Simulation summary

compound	space group	experiment	functional	remark	magnetization M [μB per atom]
Co2VO5	P-1	-	PBE	-	0.12
CrTaO4	P21/c	-	r2SCAN+U	-	0.00
LiBO2	P2/c	-	r2SCAN+rVV10	-	0.00
HfNF	P4/nmm	-	HSE06	-	0.00
La5Sc3O12	P-1	-	r2SCAN	-	0.00
Sr6PdCd2	P-62m	-	r2SCAN	-	0.00
SrZnB4	Cmmm	-	r2SCAN+rVV10	-	0.00
ThCo2Sn2	I4/mmm	-	r2SCAN	-	0.42
Ba2NiCrO6	P4/mmm	-	LDA+U	-	0.11
Ag2UCl6	P321	-	r2SCAN+rVV10	-	0.00
Th2SiO6	C2/c	-	r2SCAN	-	0.00
ZrF3	P4/n	-	r2SCAN	-	0.00
ordered Ba0.75Ca0.25Br2	P-43m	-	r2SCAN+rVV10	-	0.00
CsBeH3	Pmmn	-	r2SCAN+rVV10	-	0.00
W3ReB2	Fmm2	-	r2SCAN	-	0.00
CuSe2Cl	P21/c	-	r2SCAN+D4	-	0.00
K3GeClF6	P63mc	-	r2SCAN	-	0.00
ZrMn6Sn6	P6/mmm	-	PBE	-	0.00
RhTeBr	C2/m	-	r2SCAN+rVV10	-	0.00
CrB-type SrGe	-	-	r2SCAN	-	0.00
CrOCl	P2/c	-	SCAN	-	0.00
Sn3Br2Cl4	Amm2	-	r2SCAN+rVV10	-	0.00
NiSi2	Fm-3m	-	PBE	-	0.00
Ba2Sr2V3O10	Fmm2	-	PBE+U	-	0.18
Zr2V3Al	P63/mmc	-	r2SCAN	-	0.17
Hf2SnO2S4	P-3m1	-	r2SCAN+rVV10	-	0.00
PtIrTe3	R-3m	-	r2SCAN+rVV10	-	0.00
CoPd	R-3m	CoPd (phase not stated): saturation moment per atom = 1.16 μB	PBEsol	-	1.07
Zr3O	Im-3	-	PBE	-	0.00
Yb2PbH2	I4/mmm	-	r2SCAN	the magnetic order is undecided	0.09
MgMnFeCl6	Pnn2	-	r2SCAN+U	the magnetic order is undecided	0.00
HfZr2	Cmcm	-	r2SCAN	-	0.00